Simulation summary

At the DFT-PBE level, a neutral vacant silicon site (VSi) (8-fold site) in Sr5Si3 [Fmmm] (32-atom cell) shows an average outward breathing displacement of the defect's nearest neighbours of 0.107 Å and a maximum change in position of a host atom of 0.156 Å.
At the DFT-PBEsol level, a neutral Zn vacancy (next to 1 S and 3 Se) in Zn2SSe [R3m] (28-atom cell) shows an average outward breathing displacement of the defect's nearest neighbours of -0.182 Å and a maximum change in position of a host atom of 0.221 Å.